DFT results

monoclinic ordered Cs1.5Rb0.5CdGe (Pm) by DFT (r2SCAN) -> closest Cd–Ge contact distance 2.60 Å, closest Rb–Ge contact distance 3.83 Å, closest Cs–Ge contact distance 3.86 Å, closest Cs–Rb contact distance 3.87 Å, nearest-neighbour spacing d(Cs–Cs) 3.89 Å
tetragonal Mg4In15Sn (P4/mmm) by DFT (r2SCAN) -> nearest-neighbour spacing d(In–In) 3.25 Å, closest In–Sn contact distance 3.25 Å, closest Mg–In contact distance 3.25 Å
monoclinic FeP4 (iron tetraphosphide) (P2_1/c) by DFT (r2SCAN) -> nearest-neighbour spacing d(P–P) 2.17 Å, closest Fe–P contact distance 2.27 Å
monoclinic Cr2N (dichromium nitride) (P2_1/c) by DFT (r2SCAN) -> closest Cr–N contact distance 1.97 Å
rhombohedral MnTi3(PO4)6 (R3) by r2SCAN+U -> closest P–O contact distance 1.51 Å, closest Mn–O contact distance 1.86 Å, closest Ti–O contact distance 1.91 Å
triclinic C9H10ClCuNO3P (P-1) by r2SCAN+rVV10 -> closest H–O contact distance 0.99 Å, closest H–C contact distance 1.08 Å, closest N–C contact distance 1.15 Å, closest C–O contact distance 1.22 Å, nearest-neighbour spacing d(C–C) 1.38 Å, closest C–P contact distance 1.72 Å
orthorhombic Sc4RuGa3 (Pmm2) by DFT (r2SCAN) -> nearest-neighbour spacing d(Ga–Ga) 2.63 Å, closest Ru–Ga contact distance 2.63 Å, closest Sc–Ru contact distance 2.67 Å, closest Sc–Ga contact distance 2.78 Å
rhombohedral TlIn2AcBr6 (R3) by r2SCAN+rVV10 -> closest Ac–Br contact distance 3.04 Å, closest In–Br contact distance 3.10 Å, closest Tl–Br contact distance 3.24 Å
monoclinic Cs2Tl3Pb (C2/c) by DFT (r2SCAN) -> closest Tl–Pb contact distance 3.20 Å, nearest-neighbour spacing d(Tl–Tl) 3.23 Å, closest Cs–Tl contact distance 3.93 Å
monoclinic Rb2CeUN4 (P2/m) by DFT (r2SCAN) -> closest U–N contact distance 2.11 Å, closest Ce–N contact distance 2.36 Å, closest Rb–N contact distance 3.01 Å
YScAg (I4mm) by DFT (r2SCAN) -> closest Sc–Ag contact distance 2.93 Å, closest Y–Ag contact distance 3.18 Å
tetragonal Nb2Ru5B2Sb (P4/mbm) by DFT (r2SCAN) -> closest Ru–B contact distance 2.17 Å, closest Ru–Sb contact distance 2.64 Å, closest Nb–B contact distance 2.72 Å
cubic Ra2YbWO6 (Fm-3m) by r2SCAN+U -> closest W–O contact distance 1.96 Å, closest Yb–O contact distance 2.28 Å, closest Ra–O contact distance 3.00 Å
Ca5CuAg4 (P4/mmm) by DFT (r2SCAN) -> closest Ca–Cu contact distance 3.10 Å, closest Ca–Ag contact distance 3.18 Å
rhombohedral Rb2GaVF6 (R-3m) by r2SCAN+U -> closest V–F contact distance 1.95 Å, closest Ga–F contact distance 2.46 Å, closest Rb–F contact distance 3.11 Å
orthorhombic RbSr2NbO5 (Immm) by DFT (r2SCAN) -> closest Nb–O contact distance 2.00 Å, closest Sr–O contact distance 2.47 Å, closest Rb–O contact distance 3.08 Å
monoclinic ordered MnI2.5Cl0.5 (Pm) by r2SCAN+U+rVV10 -> closest Mn–Cl contact distance 2.44 Å, closest Mn–I contact distance 2.85 Å
MoMn2SnN (P4/mmm) by DFT (r2SCAN) -> closest Mn–N contact distance 2.04 Å, closest Mo–N contact distance 2.07 Å, closest Mo–Sn contact distance 2.88 Å
Y2P4O13 (C2221) by DFT (r2SCAN) -> closest P–O contact distance 1.49 Å, closest Y–O contact distance 2.21 Å
rhombohedral V7Mo (R-3m) by DFT (r2SCAN) -> nearest-neighbour spacing d(V–V) 2.57 Å, closest V–Mo contact distance 2.58 Å
Ag2GaSbSe4 (I-4) by r2SCAN+rVV10 -> closest Ga–Se contact distance 2.41 Å, closest Ag–Se contact distance 2.63 Å, closest Sb–Se contact distance 2.77 Å
monoclinic Na2(HF2)F2 (P2/m) by DFT (r2SCAN) -> closest H–F contact distance 1.13 Å, nearest-neighbour spacing d(F–F) 1.95 Å, closest Na–F contact distance 2.24 Å
tetragonal Ca5Rh2Ag (I4/mcm) by DFT (r2SCAN) -> nearest-neighbour spacing d(Rh–Rh) 2.70 Å, closest Ca–Rh contact distance 2.96 Å, closest Ca–Ag contact distance 3.32 Å
triclinic C9H5N (P-1) by r2SCAN+rVV10 -> closest C–H contact distance 1.08 Å, nearest-neighbour spacing d(C–C) 1.21 Å, closest C–N contact distance 1.34 Å